{"compound": "ZnIn5S8", "space_group": "F-43m", "method": "r2SCAN meta-GGA", "Fermi-level density of states [per eV per atom]": 0.20}
{"compound": "Sr2PtSi3", "space_group": "Fmmm", "method": "r2SCAN meta-GGA", "volume-normalised absorption cross-section of a small spherical particle in water over 400–700 nm [μm²/μm³]": 13, "volume-normalised absorption cross-section of a small spherical particle in water over 700–1350 nm [μm²/μm³]": 8.1}
{"compound": "Li2PbF6", "space_group": "P-31m", "method": "HSE06 hybrid DFT", "computed minimum direct band gap [eV]": 5.459}
{"compound": "Ba5Ga5Sn", "space_group": "P-6m2", "system": "+2.4% biaxial strain in the (0001) plane", "method": "DFT (PBEsol)", "N(E) within ~0.4 eV of EF [states/eV per atom]": 0.421, "elastic strain energy [meV per atom]": 6.073, "average in-plane stress (σxx + σyy)/2 (tensile > 0) [GPa]": 1.472}
{"compound": "CsRb2V3F12", "space_group": "P-1", "method": "r²SCAN+U", "E_above_hull [meV per atom]": 26, "density [g/cc]": 3.66}
{"compound": "Ca2NbPt4Ge3", "space_group": "P-4m2", "method": "r2SCAN meta-GGA", "Nb 4d orbital occupancy per atom": 4.3, "centre of gravity of the occupied Nb 4d states with respect to the Fermi energy [eV]": -2.82, "Pt 5d orbital occupancy per atom": 9.0, "centre of gravity of the occupied Pt 5d states with respect to the Fermi energy [eV]": -4.14, "Ge 4s orbital occupancy per atom": 1.5, "centre of gravity of the occupied Ge 4s states with respect to the Fermi energy [eV]": -9.42}
{"compound": "NbS", "space_group": "P-6m2", "system": "+2% biaxial strain in the (10-10) plane", "method": "r2SCAN meta-GGA", "cell length c [angstrom]": 3.381, "density [g/cc]": 6.479, "average distance from each atom to its closest neighbor [angstrom]": 2.539, "smallest first-neighbour distance of sulfur [angstrom]": 2.539, "maximum first-shell bond length around sulfur [angstrom]": 2.557, "perpendicular strain ε⊥ along the (10-10) normal [%]": -1.531, "measured": "unstrained NbS (WC type, P-6m2): a = 3.32, c = 3.23 Å (S-poor, in equilibrium with Nb, X-ray powder diffraction)"}
{"compound": "SrAuGa4", "space_group": "Cmcm", "method": "r2SCAN meta-GGA", "principal component of the electric field gradient at the strontium site [×10²¹ V/m²]": 3.44, "EFG asymmetry (Sr)": 0.06, "magnitude of the Sr quadrupole coupling constant [MHz]": 25.4, "highest-frequency Sr NQR line [MHz]": 4.23}